Computed values

r2SCAN+rVV10 predicts that dihafnium sulfide (0001) deposited on lithium phosphate (100) (remark: this method failed a lab check: work of separation) has a work of separation of 0.88 J/m².
r2SCAN+rVV10 predicts that P42/mnm RuO2(100) on P63/mmc Co(0001) has a work of separation of 3.05 J/m², a shortest distance across of 1.90 Å and a contact potential of 0.704 eV.
r2SCAN+rVV10 gives BBO(112̄0) deposited on cubic germanium telluride (111) a work of separation of 0.676 J/m², a shortest distance across of 2.00 Å and an interface dipole of -1.96 eV.
r2SCAN+rVV10 gives lead(111) deposited on scheelite-structured calcium tungstate (001) (remark: this method failed a lab check: a work of adhesion's change between two substrates) a work of separation of 0.30 J/m², a work of adhesion (at most twice the metal's surface energy) of 0.30 J/m² and a contact angle of 111 degrees.
r2SCAN+rVV10 predicts that niobium tetratelluride (100) deposited on V₃B₄(001) has a work of separation of 2.18 J/m², a shortest distance across of 2.57 Å and a contact potential of 0.788 eV.
r2SCAN+rVV10 gives indium(001) deposited on titanium monosilicide (210) a work of separation of 1.46 J/m², a shortest distance across of 2.71 Å and a contact potential of -0.48 eV.
r2SCAN+rVV10 predicts that Hf₅Si₃(0001) deposited on AlB2-type yttrium disilicide (112̄0) has a work of separation of 2.99 J/m², a shortest distance across of 2.38 Å and a contact potential of -0.60 eV.
r2SCAN+rVV10 gives Zr₅Al₃C(101̄0) deposited on scandium antimonide (100) a work of separation of 1.74 J/m², a shortest distance across of 2.59 Å and a contact potential of 0.30 eV.
r2SCAN+rVV10 gives Pnma Pd3B(010) on Pm-3m YAg(110) a work of separation of 3.08 J/m², a shortest distance across of 2.59 Å and a contact potential of 0.96 eV.
r2SCAN+rVV10 gives lithium chloride (100) deposited on manganese(II) fluoride (100) a work of separation of 0.329 J/m², a shortest distance across of 1.89 Å and an interface dipole of -0.747 eV.
r2SCAN+rVV10 gives Fm-3m TaC(100) on C2/m Ni3Sn4(001) a work of separation of 1.74 J/m², a shortest distance across of 1.96 Å and a contact potential of -0.821 eV.
r2SCAN+rVV10 gives I4/mcm Zr2Si(101) on Fm-3m Cu(110), fit 4 a work of separation of 3.26 J/m², a shortest distance across of 2.34 Å and a contact potential of -1.26 eV.
r2SCAN+rVV10 gives Nb₂Se(001) deposited on thulium(0001) a work of separation of 2.34 J/m², a shortest distance across of 2.80 Å and a contact potential of 0.27 eV.
r2SCAN+rVV10 predicts that iridium(111) deposited on ZrRu(100), fit 3 has a work of separation of 5.40 J/m², a shortest distance across of 2.61 Å and a contact potential of 1.41 eV.
r2SCAN+rVV10 predicts that W(110) on CaZrO3(001) (orthorhombic perovskite structure) (remark: this method failed a lab check: a work of adhesion's change between two substrates) has a work of separation of 2.17 J/m², a work of adhesion (at most twice the metal's surface energy) of 2.17 J/m² and a contact angle of 116 degrees.
r2SCAN+rVV10 predicts that scandium aluminate (001) deposited on SrMg₂N₂(101̄1) has a work of separation of 0.99 J/m², a shortest distance across of 2.07 Å and an interface dipole of 0.78 eV.
r2SCAN+rVV10 predicts that dihafnium sulfide (0001) deposited on cubic germanium telluride (100) (remark: this method failed a lab check: work of separation) has a work of separation of 2.75 J/m².
r2SCAN+rVV10 gives Fd-3m MgAl2O4(110) on F-43m BP(110) a work of separation of 1.57 J/m², a shortest distance across of 1.45 Å and an interface dipole of -1.37 eV.
r2SCAN+rVV10 gives P42/nmc ZrO2(001) on Pm-3m BaSnO3(100) a work of separation of 1.65 J/m², a shortest distance across of 1.99 Å and an interface dipole of 0.819 eV.
r2SCAN+rVV10 predicts that Ti₃Se₄(112̄0) deposited on Cs₂Se₃(110) (remark: this method failed a lab check: work of separation) has a work of separation of 0.50 J/m².
r2SCAN+rVV10 gives Pmc21 ScAlN2(110) [wurtzite (10-10)] on Pna21 BeSiN2(010) a work of separation of 2.69 J/m², a shortest distance across of 1.74 Å and an interface dipole of -1.26 eV.
r2SCAN+rVV10 gives P4132 Mo3Al2C(110) on Fm-3m AgCl(110) (remark: this method failed a lab check: work of separation) a work of separation of 1.96 J/m².
r2SCAN+rVV10 predicts that I4/mmm Ba4As2O(001) on Ama2 Sr2GeSe4(010) has a work of separation of 0.53 J/m², a shortest distance across of 3.03 Å and an interface dipole of 0.23 eV.
r2SCAN+rVV10 gives bismuth(0001) deposited on rock salt-structured magnesium oxide (110) (remark: this method failed a lab check: a work of adhesion's change between two substrates) a work of separation of 0.560 J/m², a work of adhesion (at most twice the metal's surface energy) of 0.556 J/m² and a contact angle of 38.1 degrees. In the lab, Bi on MgO shows a work of adhesion of 0.088 J/m² (single crystal, (100) face, 873 K, liquid metal, from contact angle).